Simulation summary

[r²SCAN + SOC] Bi3ScSe6 (P21/m) (remark: The undoped crystal's own electrons and holes change the coefficient by 10 μV/K or more up to 10¹⁹ per cm³ at 600 K and up to 10²⁰ at 900 K, and the second set's often at heavier doping and lower temperature too. Those values, of which some even have their sign reversed, hang on the gap, and on giving electrons and holes the same relaxation time. r2SCAN usually makes a gap too narrow. HSE06 gives these bands a gap of 0.56 eV): undoped Seebeck coefficient (best conducting, 300 K) = -619 μV/K, undoped Seebeck coefficient (best conducting, 600 K) = -385 μV/K, undoped Seebeck coefficient (best conducting, 900 K) = -288 μV/K, undoped Seebeck coefficient (second, 300 K) = 421 μV/K, undoped Seebeck coefficient (second, 600 K) = -30 μV/K, undoped Seebeck coefficient (second, 900 K) = 17 μV/K
[r²SCAN + SOC] Cu2ZrTe2Se (C2/m, No. 12) (remark: The undoped crystal's own electrons and holes change the coefficient by 10 μV/K or more up to 10¹⁸ per cm³ at 300 K, up to 10¹⁹ at 600 K and up to 10²⁰ at 900 K, and the second set's often at heavier doping and lower temperature too. Those values hang on the gap, and on giving electrons and holes the same relaxation time. r2SCAN usually makes a gap too narrow. HSE06 gives these bands a gap of 0.60 eV): undoped Seebeck coefficient (best conducting, 300 K) = 187 μV/K, undoped Seebeck coefficient (best conducting, 600 K) = 92 μV/K, undoped Seebeck coefficient (best conducting, 900 K) = 58 μV/K, undoped Seebeck coefficient (second, 300 K) = 334 μV/K, undoped Seebeck coefficient (second, 600 K) = 211 μV/K, undoped Seebeck coefficient (second, 900 K) = 159 μV/K
[r²SCAN + SOC] Ba3P4 (Fdd2, No. 43) (remark: The undoped crystal's own electrons and holes change the coefficient by 10 μV/K or more up to 10¹⁸ per cm³ at 600 K and up to 10¹⁹ at 900 K, and the second set's often at heavier doping and lower temperature too. Those values, of which some even have their sign reversed, hang on the gap, and on giving electrons and holes the same relaxation time. r2SCAN usually makes a gap too narrow. HSE06 gives these bands a gap of 1.09 eV): undoped Seebeck coefficient (a, 300 K) = -383 μV/K, undoped Seebeck coefficient (a, 600 K) = -143 μV/K, undoped Seebeck coefficient (a, 900 K) = -63 μV/K, undoped Seebeck coefficient (b, 600 K) = -212 μV/K, undoped Seebeck coefficient (b, 900 K) = -297 μV/K
[HSE06 + SOC] Ba2InSbS5 (Cmc21): undoped Seebeck coefficient (a, 900 K) = -475 μV/K, undoped Seebeck coefficient (c, 900 K) = 934 μV/K
[HSE06 + SOC] Bi2SeS2 (Immm, No. 71): undoped Seebeck coefficient (300 K) = 39 μV/K, undoped Seebeck coefficient (600 K) = -21 μV/K, undoped Seebeck coefficient (900 K) = -57 μV/K
[r²SCAN + SOC] LaCuSnSe3 (P21/m, No. 11) (remark: The undoped crystal's own electrons and holes change the coefficient by 10 μV/K or more up to 10¹⁸ per cm³ at 900 K, and the second set's often at heavier doping and lower temperature too. Those values hang on the gap, and on giving electrons and holes the same relaxation time. r2SCAN usually makes a gap too narrow): undoped Seebeck coefficient (best conducting, 600 K) = -270 μV/K, undoped Seebeck coefficient (best conducting, 900 K) = -223 μV/K, undoped Seebeck coefficient (second, 600 K) = -448 μV/K, undoped Seebeck coefficient (second, 900 K) = -395 μV/K, undoped Seebeck coefficient (third, 600 K) = 377 μV/K, undoped Seebeck coefficient (third, 900 K) = 154 μV/K
[r²SCAN + SOC] Ag2BiO3 (Pnn2) (remark: The undoped crystal's own electrons and holes change the coefficient by 10 μV/K or more up to 10¹⁹ per cm³ at 900 K, and the second set's often at heavier doping and lower temperature too. Those values hang on the gap, and on giving electrons and holes the same relaxation time. r2SCAN usually makes a gap too narrow. HSE06 gives these bands a gap of 1.50 eV): undoped Seebeck coefficient (a, 600 K) = 239 μV/K, undoped Seebeck coefficient (a, 900 K) = 169 μV/K, undoped Seebeck coefficient (b, 600 K) = 301 μV/K, undoped Seebeck coefficient (b, 900 K) = 254 μV/K, undoped Seebeck coefficient (c, 600 K) = 450 μV/K, undoped Seebeck coefficient (c, 900 K) = 276 μV/K
[r²SCAN + SOC] Sr2TeS (R-3m): undoped Seebeck coefficient (a, 900 K) = -295 μV/K, undoped Seebeck coefficient (c, 900 K) = -829 μV/K
[HSE06 + SOC] ordered BaTe0.5Se2.5 (Cm, No. 8): undoped Seebeck coefficient (best conducting, 600 K) = -64 μV/K, undoped Seebeck coefficient (best conducting, 900 K) = -105 μV/K, undoped Seebeck coefficient (second, 600 K) = -68 μV/K, undoped Seebeck coefficient (second, 900 K) = -139 μV/K, undoped Seebeck coefficient (third, 600 K) = -397 μV/K, undoped Seebeck coefficient (third, 900 K) = -206 μV/K
[r²SCAN + SOC] C7H9N2NaO6 (P-1, No. 2) (remark: The undoped crystal's own electrons and holes change the coefficient by 10 μV/K or more up to 10¹⁸ per cm³ at 900 K, and the second set's often at heavier doping and lower temperature too. Those values hang on the gap, and on giving electrons and holes the same relaxation time. r2SCAN usually makes a gap too narrow. HSE06 gives these bands a gap of 2.17 eV; The holes are so heavy that they may hop rather than move in bands, which the calculation assumes): undoped Seebeck coefficient (best conducting, 900 K) = 746 μV/K, undoped Seebeck coefficient (second, 900 K) = -211 μV/K
[r²SCAN + SOC] Ag2HgSiTeSe3 (Cm, No. 8) (remark: The undoped crystal's own electrons and holes change the coefficient by 10 μV/K or more up to 10¹⁹ per cm³ at 600 K and up to 10²⁰ at 900 K, and the second set's often at heavier doping and lower temperature too. Those values, of which some even have their sign reversed, hang on the gap, and on giving electrons and holes the same relaxation time. r2SCAN usually makes a gap too narrow. HSE06 gives these bands a gap of 0.81 eV): undoped Seebeck coefficient (third, 300 K) = -475 μV/K, undoped Seebeck coefficient (third, 600 K) = -263 μV/K, undoped Seebeck coefficient (third, 900 K) = -179 μV/K
[HSE06 + SOC] PdSnS (Pca21, No. 29): undoped Seebeck coefficient (a, 300 K) = -463 μV/K, undoped Seebeck coefficient (a, 600 K) = -287 μV/K, undoped Seebeck coefficient (a, 900 K) = -217 μV/K, undoped Seebeck coefficient (b, 600 K) = 88 μV/K, undoped Seebeck coefficient (b, 900 K) = 71 μV/K
[r²SCAN + SOC] HfZrS6 (Pm): undoped Seebeck coefficient (best conducting, 900 K) = -264 μV/K, undoped Seebeck coefficient (second, 900 K) = -462 μV/K, undoped Seebeck coefficient (third, 900 K) = 766 μV/K
[HSE06 + SOC] Cu2SiSe3 (Cc): undoped Seebeck coefficient (best conducting, 900 K) = -255 μV/K, undoped Seebeck coefficient (second, 900 K) = -545 μV/K, undoped Seebeck coefficient (third, 900 K) = -504 μV/K
[r²SCAN + SOC] SrAg2S2 (P-3m1, No. 164): undoped Seebeck coefficient (a, 900 K) = -462 μV/K, undoped Seebeck coefficient (c, 900 K) = -473 μV/K
[HSE06 + SOC] Zr3Pd4As4 (Pm, No. 6): undoped Seebeck coefficient (300 K) = -3 μV/K, undoped Seebeck coefficient (600 K) = -4 μV/K, undoped Seebeck coefficient (900 K) = -3 μV/K